{"compound": "YRhPt", "space_group": "Imma", "method": "DFT-r2SCAN", "first-neighbor distance r(Rh–Rh) [Å]": 2.67, "d_NN(Rh–Pt) [Å]": 2.68, "d_NN(Y–Pt) [Å]": 3.13}
{"compound": "Al2Ga2P2BiSb", "space_group": "Pmm2", "method": "DFT-r2SCAN", "ΔH_f [eV/atom]": -0.28}